Calculated properties

Formula & Symmetry & Method & Result & observed \\
\hline
CuAgO$_{2}$ & C2/m & r2SCAN+rVV10 & ρ$_{calc}$ 7.28 g/cm^3; decomposition energy ΔE$_{d}$ (compound minus competing phases) 32 meV per atom; atomisation energy per atom 3.77 eV/atom & - \\
millerite (NiS) & R3m & DFT (PBE) & ρ$_{calc}$ 5.44 g/cm^3; decomposition energy ΔE$_{d}$ (compound minus competing phases) 12 meV per atom; atomisation energy per atom 4.28 eV/atom; electronic density of states at the Fermi level N(E$_{F}$) 0.51 per eV per atom & density = 5.5 g/cm³ (millerite, given as specific gravity), cohesive energy = 4.12 eV per atom (millerite) \\
FeCu$_{2}$SrO$_{4}$ & P4$_{2}$/mmc & r2SCAN+U & ρ$_{calc}$ 5.93 g/cm^3; decomposition energy ΔE$_{d}$ (compound minus competing phases) 166 meV per atom; electronic density of states at the Fermi level N(E$_{F}$) 0.13 per eV per atom & - \\
Bi$_{2}$Pd$_{2}$YLi & P6$_{3}$/mmc & r2SCAN meta-GGA & ρ$_{calc}$ 9.31 g/cm^3; decomposition energy ΔE$_{d}$ (compound minus competing phases) 115 meV per atom; atomisation energy per atom 3.72 eV/atom; electronic density of states at the Fermi level N(E$_{F}$) 0.40 per eV per atom & - \\
ZrRb$_{2}$Br$_{4}$Cl$_{2}$ & I4/mmm & r2SCAN+rVV10 & ρ$_{calc}$ 3.82 g/cm^3; decomposition energy ΔE$_{d}$ (compound minus competing phases) 2 meV per atom; atomisation energy per atom 3.82 eV/atom & - \\
nitrate of potash & R3m & DFT (PBE) & ρ$_{calc}$ 2.01 g/cm^3; decomposition energy ΔE$_{d}$ (compound minus competing phases) -251 meV per atom; atomisation energy per atom 4.11 eV/atom & KNO3 (Pnma): density = 2.09 g/cm³ (298 K), cohesive energy = 1804.1 kJ/mol, or 3.7396 eV per atom (enthalpy of atomisation at 298 K) \\
glaserite-type V$_{2}$ScK$_{3}$O$_{8}$ & - & r2SCAN meta-GGA & ρ$_{calc}$ 3.06 g/cm^3; decomposition energy ΔE$_{d}$ (compound minus competing phases) -32 meV per atom; atomisation energy per atom 5.55 eV/atom & - \\
PtLi$_{2}$P & F$\bar{4}$3m & r2SCAN meta-GGA & ρ$_{calc}$ 8.03 g/cm^3; atomisation energy per atom 3.78 eV/atom; electronic density of states at the Fermi level N(E$_{F}$) 0.295 per eV per atom & - \\
Cs2PdS2 & Immm & optB86b-vdW & ρ$_{calc}$ 5.10 g/cm^3; decomposition energy ΔE$_{d}$ (compound minus competing phases) -46 meV per atom & - \\
GdBa$_{2}$TlTe$_{4}$ & Fmm2 & r2SCAN+rVV10 & ρ$_{calc}$ 6.07 g/cm^3; atomisation energy per atom 4.22 eV/atom & - \\
GdCmO$_{3}$ & P$\bar{3}$m1 & r2SCAN meta-GGA & ρ$_{calc}$ 10.28 g/cm^3; decomposition energy ΔE$_{d}$ (compound minus competing phases) 22 meV per atom; atomisation energy per atom 6.85 eV/atom & - \\
LiTiIrPd & F-43m & r2SCAN meta-GGA & ρ$_{calc}$ 10.63 g/cm^3; decomposition energy ΔE$_{d}$ (compound minus competing phases) 29 meV per atom; atomisation energy per atom 5.02 eV/atom; electronic density of states at the Fermi level N(E$_{F}$) 0.20 per eV per atom & - \\
SnSrN$_{2}$ & I$\bar{4}$2d & r2SCAN+rVV10 & ρ$_{calc}$ 5.81 g/cm^3; decomposition energy ΔE$_{d}$ (compound minus competing phases) -48 meV per atom; atomisation energy per atom 4.32 eV/atom & - \\
sodium orthotantalate & P2/c & r2SCAN meta-GGA & ρ$_{calc}$ 5.42 g/cm^3; decomposition energy ΔE$_{d}$ (compound minus competing phases) 5 meV per atom; atomisation energy per atom 5.33 eV/atom & - \\
La3Cr3O8 & Pmmm & r2SCAN meta-GGA & ρ$_{calc}$ 6.75 g/cm^3; decomposition energy ΔE$_{d}$ (compound minus competing phases) 91 meV per atom; atomisation energy per atom 6.21 eV/atom; electronic density of states at the Fermi level N(E$_{F}$) 0.05 per eV per atom & - \\
VSi & I4$_{1}$/amd & DFT (PBE) & ρ$_{calc}$ 4.92 g/cm^3; atomisation energy per atom 5.36 eV/atom; electronic density of states at the Fermi level N(E$_{F}$) 0.64 per eV per atom & - \\
LuSbO$_{4}$ & Cmmm & DFT (PBE) & ρ$_{calc}$ 7.52 g/cm^3; decomposition energy ΔE$_{d}$ (compound minus competing phases) 45 meV per atom; atomisation energy per atom 5.49 eV/atom & - \\
chalcopyrite AgTlTe$_{2}$ & - & r2SCAN meta-GGA & ρ$_{calc}$ 6.68 g/cm^3; decomposition energy ΔE$_{d}$ (compound minus competing phases) 29 meV per atom; electronic density of states at the Fermi level N(E$_{F}$) 0.01 per eV per atom & - \\
lanthanum cobalt oxide & C2/c & r2SCAN+U & ρ$_{calc}$ 6.88 g/cm^3 & LaCoO3 (perovskite, R-3c): density = 7.3 g/cm³ (from unit-cell volume) \\
strontium carbonate & Ama2 & r2SCAN meta-GGA & ρ$_{calc}$ 3.49 g/cm^3; decomposition energy ΔE$_{d}$ (compound minus competing phases) 77 meV per atom & SrCO3 (strontianite, Pnma): density = 3.785 g/cm³ (299 K, X-ray cell volume) \\
copper(I) ferrite & P4$_{1}$2$_{1}$2 & r2SCAN meta-GGA & ρ$_{calc}$ 5.10 g/cm^3; decomposition energy ΔE$_{d}$ (compound minus competing phases) 111 meV per atom; atomisation energy per atom 4.69 eV/atom & CuFeO2 (delafossite, R-3m): density = 5.41 g/cm³ (natural mineral) \\
K2PtBr4 & P4/mmm & r2SCAN meta-GGA & ρ$_{calc}$ 4.13 g/cm^3; decomposition energy ΔE$_{d}$ (compound minus competing phases) 12 meV per atom; atomisation energy per atom 3.12 eV/atom & - \\
Au$_{2}$Pd$_{5}$La & P4/mmm & r2SCAN meta-GGA & ρ$_{calc}$ 12.69 g/cm^3; atomisation energy per atom 4.35 eV/atom; electronic density of states at the Fermi level N(E$_{F}$) 0.43 per eV per atom & - \\
N$_{2}$H$_{8}$Br$_{4}$ & P222$_{1}$ & r2SCAN+rVV10 & ρ$_{calc}$ 2.84 g/cm^3; decomposition energy ΔE$_{d}$ (compound minus competing phases) 19 meV per atom; atomisation energy per atom 2.94 eV/atom & - \\